First-principles data

| crystal | symmetry | case | theory | result |
|---|---|---|---|---|
| beta-nickel monoaluminide (NiAl) | - | - | PBEsol+DMFT | Sommerfeld parameter γ 1.988 mJ/(mol K²) |
| Fe2MnGa | P4/mmm | - | r²SCAN | energy above the ground-state hull 30 meV per atom; energy of cohesion 3.96 eV/atom; density of states at the Fermi energy 0.57 per eV per atom; Sommerfeld parameter γ from the bare DOS at EF 5.36 mJ/(mol K²); density 7.78 g/cm^3 |
| SrRh2Ir3 | P6/mmm | - | r²SCAN | energy above the ground-state hull 111 meV per atom; energy of cohesion 5.77 eV/atom; density of states at the Fermi energy 1.25 per eV per atom; Sommerfeld parameter γ from the bare DOS at EF 17.64 mJ/(mol K²); density 13.74 g/cm^3; formation energy with SOC -0.111 eV/atom |
| Cu3Ag3Co2 | Amm2, orthorhombic | +4.5% shear deformation between [010] and [001] | PBEsol+DMFT | Sommerfeld parameter γ 107.92 mJ/(mol K²) |
| GaAu6Mn | C2/m, monoclinic | - | r²SCAN | energy above the ground-state hull 36 meV per atom; energy of cohesion 3.47 eV/atom; density of states at the Fermi energy 0.28 per eV per atom; Sommerfeld parameter γ from the bare DOS at EF 5.36 mJ/(mol K²); density 15.8 g/cm^3; formation energy with SOC -0.155 eV/atom |
| MoWPt4Ni3 | Cm | - | PBEsol+DMFT | Sommerfeld parameter γ 13.392 mJ/(mol K²) |
| LiRbO | Pnma, orthorhombic | - | r²SCAN | CV at 50 K 20.4 J/(mol K); CV at 100 K 34.8 J/(mol K); CV at 200 K 52.5 J/(mol K); CV at 298 K 61.8 J/(mol K); CV at 600 K 70.8 J/(mol K); CV at 1000 K 73.2 J/(mol K) |
| AgMg3Y2 | Pmm2, orthorhombic | - | r²SCAN | energy above the ground-state hull 87 meV per atom; energy of cohesion 2.82 eV/atom; density of states at the Fermi energy 0.85 per eV per atom; Sommerfeld parameter γ from the bare DOS at EF 12.06 mJ/(mol K²); density 3.98 g/cm^3 |